First-principles data

NiAg (Pmma, no. 51); r2SCAN+SOC; density of states within about 0.2 eV of the Fermi energy 0.927 states/eV per atom; maximum spin magnetic moment on a single atom 0.545 μ_B; largest orbital moment magnitude on any atom 0.054 μ_B
HfTaC2 (P4/mmm, no. 123); r2SCAN; reflectance dip wavelength 550 nm; minimum reflectance of the dip 26 %
I-42m Cu2WS4(001) deposited on P4/n SrBr2(001); r2SCAN+rVV10; interfacial work of separation 0.226 J/m²; closest atomic contact across the interface 3.22 angstrom; interfacial dipole -0.258 eV
tetragonal SrBi2Ta2O9; r2SCAN; magnetization M 0.00 μB/atom
LiSr2RuO6 (I4/m, no. 87); r2SCAN; elastic modulus C13 80.59 GPa; elastic modulus C33 125.1 GPa; elastic modulus C44 35.29 GPa; maximum spin magnetic moment on a single atom 0.615 μ_B; polycrystalline Poisson's ratio ν (Hill average) 0.331; v_L (polycrystal) 5.343 km/s
Pt2TeSe3 (C2/m, no. 12), CB electrons; HSE06 + spin-orbit coupling; peak τ-scaled power factor σS²/τ at 300 K under the constraint abs(S) ≥ 100 μV K⁻¹ 9.1 ×10¹⁰ W/(m K² s)
LaCrPoO6 (P-31c, no. 163); r2SCAN; Cr–O nearest-neighbor distance 1.96 angstrom; Po–O nearest-neighbor distance 2.08 angstrom; La–O nearest-neighbor distance 2.45 angstrom
Sc4AuSnN (Cmcm); r2SCAN; heat of formation -1.10 eV per atom
SrSnSe2 (Cm); r2SCAN+rVV10; effective mass of electrons along the crystallographic b axis 0.11 mₑ; electron effective mass along a 0.21 mₑ; electron effective mass along c 0.97 mₑ
AgSO4·H2O (P-1); r2SCAN+rVV10; distance to the convex hull 0.0 meV atom⁻¹; cohesive energy (E_coh) 3.87 eV per atom; density 3.79 g/cm^3
NO2 (P-1, no. 2); LDA; computed lowest direct band-gap energy E_dir 2.021 eV
Ca5FeO6 (C2/m, no. 12); r2SCAN+U; critical temperature for antiferromagnetic order 0.46 K; T_ord (mean field) 0.90 K; Curie–Weiss temperature -1.6 K
Hf3Ni2AuZn3 (P-62m, no. 189); r2SCAN; bulk elastic modulus 152 GPa
orthorhombic Zr3N4; r2SCAN; linear strain along a (%) per 1% increase in volume 0.60; percentage b-axis strain at 1% volumetric strain 0.21; linear strain along c (%) per 1% increase in volume 0.19
Na2AgSb (Cmcm, no. 63), temperature: 600, bands: hse06, carriers: electrons, doping: 19; phonons at Γ and the response to a field (r2SCAN+rVV10); ε_static as supplied to AMSET 15.8; ħω_po 19 meV
Ca2RhSn2 (C2/m); r2SCAN; stiffness coefficient c44 29.8 GPa; stiffness coefficient c55 27.7 GPa; stiffness coefficient c66 22.0 GPa; stiffness coefficient c15 1.0 GPa; stiffness coefficient c25 6.3 GPa; stiffness coefficient c35 -1.4 GPa